Computed values

Compound & Symmetry & Case & Method & Remark & Result \\
\hline
CaPO$_{3}$ & P2$_{1}$/c, no. 14 & - & r²SCAN & - & average volume per atom 15.4 Å³/atom \\
TmMoO$_{4}$F & C2/m, no. 12 & molybdenum antisite on the thulium site, under the most favorable growth conditions for the defect & r2SCAN with HSE06 band edges & further charges may be stable & formation energy E$_{f}$ of the defect with charge +3 for a Fermi level at the top of the valence band -5.16 eV; formation energy E$_{f}$ of the defect with charge +2 for a Fermi level at the top of the valence band -3.70 eV; formation energy E$_{f}$ of the defect with charge +1 for a Fermi level at the top of the valence band -1.39 eV; formation energy E$_{f}$ of the defect with charge 0 for a Fermi level at the top of the valence band 1.75 eV \\
ordered ScMg$_{1.5}$Zn$_{0.5}$Au & P$\bar{4}$m2, no. 115 & - & r²SCAN & - & reflectivity at 450 nm 38 %; reflectivity at 550 nm 43 %; reflectivity at 633 nm 52 %; reflectivity at 650 nm 53 % \\
ZrO$_{2}$(110) (Fm$\bar{3}$m)/Y$_{2}$O$_{3}$(110) (Ia$\bar{3}$) interface & - & - & r2SCAN+rVV10 & - & work of separation 3.11 J/m2; closest atomic contact across the interface 2.10 angstrom; interface dipole 1.15 eV \\
Y$_{5}$Pd$_{4}$In & P4/mmm, no. 123 & - & rev-vdW-DF2 & - & density of states N(E) averaged over approximately E$_{F}$ ± 0.2 eV 0.622 states/eV per atom \\
ordered Sc$_{0.6}$Ga$_{0.2}$Al$_{0.2}$N(010) surface & Imm2, no. 44 & d$_{slab}$ = 6.6 Å & PBEsol & - & surface energy per unit area 1.16 J/m2 \\
La$_{4}$BiTe$_{3}$ & Cmmm, no. 65 & - & r2SCAN+rVV10 & - & average net Bader charge per La atom 1.51 e; average net Bader charge per Bi atom -1.65 e; average net Bader charge per Te atom -1.47 e \\
MgRh2Zn6 & C2/m & - & r²SCAN & - & theoretical bandgap 0.00 eV \\
Ti2NbRh3 & P4/mmm & (110) surface, 8.2 Å film & HSE06 & - & electron work function 4.24 eV \\
Cs$_{3}$Y$_{2}$NpTe$_{6}$ & C2/m, no. 12 & - & r2SCAN+rVV10 & - & magnetic moment 0.00 μB per atom \\
CsBe2TiF8 & P-1 & - & r2SCAN+U & - & principal EFG component V$_{zz}$ at the Cs site 10.0 ×10²¹ V/m²; EFG asymmetry parameter η at the Cs site 0.06; abs(C$_{Q}$) for Cs 0.833 MHz; highest Cs NQR frequency 0.178 MHz; principal EFG component V$_{zz}$ at the Be site -0.39 ×10²¹ V/m²; EFG asymmetry parameter η at the Be site 0.21 \\
BaMg2Cl6 & P-31m & - & r2SCAN+rVV10 & - & average volume per atom 26.8 Å³/atom \\
brucite magnesium hydroxide & - & electrons & HSE06 + SOC & - & 900 K Seebeck coefficient when doped to 1e+18 carriers per cubic centimeter -534 μV/K; 900 K Seebeck coefficient when doped to 1e+19 carriers per cubic centimeter -338 μV/K; 900 K Seebeck coefficient when doped to 1e+20 carriers per cubic centimeter -156 μV/K \\
MoS$_{2}$(0001) (P6$_{3}$/mmc)/ZnSnAs$_{2}$(110) (I$\bar{4}$2d) & - & - & r2SCAN+rVV10 with HSE06 band edges & - & valence band discontinuity ΔE$_{v}$ (positive if higher in MoS$_{2}$) -0.496 eV; conduction band discontinuity ΔE$_{c}$ (positive if higher in MoS$_{2}$) 0.306 eV \\
Na$_{3}$Y$_{3}$MnS$_{8}$ & R$\bar{3}$m, no. 166 & - & r²SCAN & - & hull distance 67 meV per atom; cohesive energy per atom 4.64 eV/atom; crystallographic density D$_{x}$ 3.10 g/cm³ \\
TaNb2W4Mo & R-3m & - & MACE-MPA-0 (machine-learned potential) & - & E$_{form}$ -0.06 eV/atom \\
CH$_{3}$NH$_{3}$F & R3m, no. 160 & - & r2SCAN+rVV10 shifted to the HSE06 gap & - & static refractive index n(0) 1.42; optical permittivity ε$_{opt}$ 2.02; refractive index n (λ = 589 nm) 1.43; birefringence Δn at long wavelengths 0.015; refractive-index anisotropy at 589 nm 0.015; Abbe number 91 \\
NiAlW$_{2}$O$_{8}$ & P1, no. 1 & - & r2SCAN+U shifted to the HSE06 gap & - & theoretical absorption onset energy minus bandgap 0.05 eV; direct absorption onset at α = 10 μm⁻¹ 3.34 eV; direct-transition absorption coefficient α(589 nm) 3.5 per μm; ideal solar cell efficiency for a 0.5 μm thick absorber with direct absorption only 28.8 % \\
Cu2HfSe3 & C2/m & interstitial Hf & r2SCAN with HSE06 band edges & - & number of unpaired electrons in the +4 charge state 0.00; number of unpaired electrons in the +3 charge state 1 \\
Eu$_{3}$MnO$_{6}$ & R$\bar{3}$, no. 148 & - & r2SCAN+U & - & first-neighbor distance r(Mn–O) 1.93 angstrom; first-neighbor distance r(Eu–O) 2.32 angstrom \\
Co$_{2}$Ni & C2/m, no. 12 & - & r²SCAN & - & density of states at the Fermi energy 0.93 per eV per atom \\
Zr$_{2}$Te$_{3}$(001) surface & C2/m, no. 12 & - & r²SCAN & - & surface energy per unit area 0.40 J/m2 \\
K$_{2}$FeP$_{2}$O$_{7}$ & P$\bar{4}$2$_{1}$m, no. 113 & - & r2SCAN+U and HSE06 & - & static ε$_{r}$ 5.6 \\
BiSbAs & Cm, no. 8 & - & r2SCAN+rVV10 & - & electron occupation of the 6s subshell per bismuth atom 1.9; Bi 6s-band center vs. E$_{F}$ (occupied states) -11.14 eV; electron occupation of the 6p subshell per bismuth atom 2.7; Bi 6p-band center vs. E$_{F}$ (occupied states) -3.56 eV; electron occupation of the 5s subshell per antimony atom 1.8; Sb 5s-band center vs. E$_{F}$ (occupied states) -9.37 eV \\
half-Heusler ScPdSb & F-43m & holes & r2SCAN + SOC & The undoped crystal's own electrons and holes change the coefficient by 10 μV/K or more up to 10¹⁸ per cm³ at 300 K, up to 10¹⁹ at 600 K and up to 10²⁰ at 900 K, and the second set's often at heavier doping and lower temperature too. Those values hang on the gap, and on giving electrons and holes the same relaxation time. HSE06 gives these bands a gap of 0.40 eV & largest ratio of power factor to scattering time at 300 K 6.5 ×10¹⁰ W/(m K² s); largest ratio of power factor to scattering time at 600 K 22 ×10¹⁰ W/(m K² s); largest ratio of power factor to scattering time at 900 K 43 ×10¹⁰ W/(m K² s) \\
Lu$_{2}$CrO$_{6}$ & I$\bar{4}$2m, no. 121 & - & HSE06 & - & lowest zone-center optical phonon frequency (negative if imaginary) 76.58 1/cm \\
wurtzite indium antimonide & P6$_{3}$mc, no. 186 & under +4.5% shear between [0001] and [1$\bar{1}$00] & SevenNet-0 (machine-learned potential) & - & lowest zone-center optical phonon frequency (negative if imaginary) 35.91 1/cm \\
SrSnS$_{3}$ & Cmcm, no. 63 & - & r²SCAN & - & Sr-projected mean phonon frequency 114 1/cm; Sn-projected mean phonon frequency 131 1/cm; S-projected mean phonon frequency 221 1/cm \\
YPd4In6 & I-42m & - & r²SCAN & - & resistivity–mean free path product along the worst axis 30.1 ×10⁻¹⁶ Ω m² \\
SrNi$_{5}$P$_{2}$ & Immm, no. 71 & - & r²SCAN & - & E$_{form}$ -0.57 eV/atom \\
Dy3CuSnSe7 & P63 & at 600 K & r²SCAN & - & phonon thermal conductivity along the a axis 0.40 W/mK; lattice thermal conductivity along [010] 0.40 W/mK; c-axis phonon thermal conductivity k$_{ph}$ 0.45 W/mK \\
TaV$_{5}$C$_{3}$ & C2/m, no. 12 & - & r²SCAN & - & crystallographic density D$_{x}$ 7.52 g/cm³; formation energy ΔE$_{cp}$ relative to the most competing phases 109 meV per atom; cohesive energy per atom 6.50 eV/atom; electronic density of states at the Fermi level N(E$_{F}$) 0.65 per eV per atom \\